Computed values

When Tl$_2$H$_2$S (C2/m) is calculated with r2SCAN+rVV10 shifted to the HSE06 gap, the refractive index (589 nm, nearly ⊥ ab plane) is 2.54, the refractive index n$_b$ at 589 nm is 3.09 and the refractive index at 589 nm in a direction 4° from the a axis is 3.10.

We ran r2SCAN+rVV10 shifted to the HSE06 gap on C$_{20}$H$_{28}$NiS$_6$ (P$\bar{1}$) and found that its refractive index at 589 nm in a direction 37° from the a axis is 1.43, its n(589 nm) at 26° from the b axis is 1.73 and its refractive index (589 nm, 17° from c) is 1.99.

When FrCu$_3$S$_2$ (P$\bar{3}$m1) is calculated with r2SCAN+rVV10 shifted to the HSE06 gap, the refractive index perpendicular to the c axis at 589 nm is 2.51 and the real part of the refractive index for E ∥ c at 589 nm is 2.10.

When C16H12FNO3 (P-1) is calculated with r2SCAN+rVV10 shifted to the HSE06 gap, the refractive index (589 nm, 20° from c) is 1.73, the n(589 nm) at 25° from the b axis is 1.78 and the refractive index at 589 nm in a direction 29° from the a axis is 1.98.

When Ca$_4$BiSbS (I4mm) is calculated with r2SCAN shifted to the HSE06 gap + spin-orbit coupling, the refractive index perpendicular to the c axis at 589 nm is 3.63 and the real part of the refractive index for E ∥ c at 589 nm is 3.55.

When LiVN2 (I-42d) is calculated with r2SCAN shifted to the HSE06 gap, the refractive index perpendicular to the c axis at 589 nm is 3.09 and the real part of the refractive index for E ∥ c at 589 nm is 3.47.

We ran r2SCAN shifted to the HSE06 gap on CaHg(CO$_3$)$_2$ (R$\bar{3}$) and found that its refractive index perpendicular to the c axis at 589 nm is 1.87 and its real part of the refractive index for E ∥ c at 589 nm is 1.65.

When RbGdCdS$_3$ (Cmcm) is calculated with r2SCAN+rVV10 shifted to the HSE06 gap, the n (E ∥ a, λ = 589 nm) is 2.33, the refractive index n$_b$ at 589 nm is 2.21 and the real part of the refractive index for E ∥ c at 589 nm is 2.34.

We ran r2SCAN+rVV10 shifted to the HSE06 gap on CsLiYCl5 (C2/c) and found that its refractive index (589 nm, 17° from c) is 1.65, its refractive index at 589 nm in a direction 37° from the a axis is 1.67 and its refractive index n$_b$ at 589 nm is 1.67.

We ran r2SCAN+rVV10 shifted to the HSE06 gap on Na3CeY2Se6 (C2/m) and found that its n(589 nm, E ⊥ ab) is 2.14, its n (E ∥ a, λ = 589 nm) is 2.25 and its refractive index n$_b$ at 589 nm is 2.25.

When KMnInBr$_4$ (P2$_1$/m) is calculated with r2SCAN+U+rVV10 shifted to the HSE06 gap, the refractive index n$_b$ at 589 nm is 1.95, the RI at 589 nm (almost normal to the bc plane) is 1.99 and the refractive index (589 nm, 6° from c) is 2.02.

When AgCrF$_7$ (Pnma) is calculated with r2SCAN shifted to the HSE06 gap, the n (E ∥ a, λ = 589 nm) is 2.64, the refractive index n$_b$ at 589 nm is 1.94 and the real part of the refractive index for E ∥ c at 589 nm is 2.12.

We ran r2SCAN+rVV10 shifted to the HSE06 gap on C$_{11}$H$_{12}$Cl$_3$NO$_3$ (P$\bar{1}$) and found that its n(589 nm) at 21° from the b axis is 1.64, its refractive index (589 nm, 23° from c) is 1.71 and its refractive index at 589 nm in a direction 14° from the a axis is 1.76.

When SrCaPdO$_3$ (C2/m) is calculated with r2SCAN shifted to the HSE06 gap, the real part of the refractive index for E ∥ c at 589 nm is 2.11, the index of refraction for 589 nm light polarized perpendicular to the bc-plane is 2.31 and the refractive index n$_b$ at 589 nm is 2.40.

When Sm$_3$NbO$_4$S$_3$ (Pna2$_1$) is calculated with r2SCAN shifted to the HSE06 gap, the n (E ∥ a, λ = 589 nm) is 2.54, the refractive index n$_b$ at 589 nm is 2.49 and the real part of the refractive index for E ∥ c at 589 nm is 2.53.

We ran r2SCAN shifted to the HSE06 gap on dicesium carbonate (Pnma) and found that its n (E ∥ a, λ = 589 nm) is 1.56, its refractive index n$_b$ at 589 nm is 1.64 and its real part of the refractive index for E ∥ c at 589 nm is 1.63.

When Eu$_2$Mg(BO$_3$)$_2$ (C2/m) is calculated with r2SCAN shifted to the HSE06 gap, the real part of the refractive index for E ∥ c at 589 nm is 1.89, the refractive index n$_b$ at 589 nm is 1.92 and the index of refraction for 589 nm light polarized perpendicular to the bc-plane is 2.02.

When Mg(XeF$_2$)$_2$(AsF$_6$)$_2$ (Pbam) is calculated with r2SCAN+rVV10 shifted to the HSE06 gap, the n (E ∥ a, λ = 589 nm) is 1.60, the refractive index n$_b$ at 589 nm is 1.50 and the real part of the refractive index for E ∥ c at 589 nm is 1.42.

We ran r2SCAN shifted to the HSE06 gap on BaThN2 (P63/mmc) and found that its refractive index perpendicular to the c axis at 589 nm is 2.89 and its real part of the refractive index for E ∥ c at 589 nm is 3.24.

We ran r2SCAN shifted to the HSE06 gap on Na$_4$AgF$_5$ (Immm) and found that its n (E ∥ a, λ = 589 nm) is 1.45, its refractive index n$_b$ at 589 nm is 1.47 and its real part of the refractive index for E ∥ c at 589 nm is 1.44.

When Cd4ZnS5 (R3m) is calculated with r2SCAN shifted to the HSE06 gap, the refractive index perpendicular to the c axis at 589 nm is 2.48 and the real part of the refractive index for E ∥ c at 589 nm is 2.49.

We ran r2SCAN shifted to the HSE06 gap on Ba$_2$NdRuO$_6$ (C2/m) and found that its refractive index at 589 nm in a direction 23° from the a axis is 2.36, its n(589 nm) at 47° from the b axis is 2.36 and its refractive index (589 nm, 43° from c) is 2.41.

When NaNd$_2$RuO$_6$ (P2$_1$/c) is calculated with r2SCAN shifted to the HSE06 gap, the real part of the refractive index for E ∥ c at 589 nm is 2.28, the index of refraction for 589 nm light polarized perpendicular to the bc-plane is 2.34 and the refractive index n$_b$ at 589 nm is 2.34.

When CdNiCl$_4$ (C2/m) is calculated with r2SCAN+U+rVV10 shifted to the HSE06 gap, the RI at 589 nm (almost normal to the bc plane) is 1.87, the refractive index n$_b$ at 589 nm is 1.93 and the refractive index (589 nm, 3° from c) is 1.93.